[HSE06] orthorhombic lanthanum yttrium oxide [Pnma], Mg_La defect: ε(+1/−1) − E_v = 1.02 eV, E_c − ε(+1/−1) = 5.31 eV
[WC] Al5CuRh4 [P4/mmm], +2.4% biaxial strain parallel to (001) (remark: doubtful): density of states within about 0.2 eV of the Fermi energy = 0.356 states/eV per atom
[PBEsol] Zn2Cd5S6Se [R3m], under uniaxial strain of -3% in the [0001] direction, other dimensions fixed: electron band mass = 0.12 m_e
[r2SCAN] BeLi2GeS4 [C2221]: volumetric mass density = 2.44 g/cm³, decomposition energy (negative if stable) = 40 meV atom⁻¹, cohesive energy = 3.88 eV/atom